DFT results

Calculations on ordered LaPtSb0.5P0.5 (P3m1) with r2SCAN yield a ⟨V_Bader⟩(La) of 21.3 Å³, a ⟨V_Bader⟩(Pt) of 25.6 Å³, a ⟨V_Bader⟩(Sb) of 25.5 Å³ and a ⟨V_Bader⟩(P) of 21.9 Å³.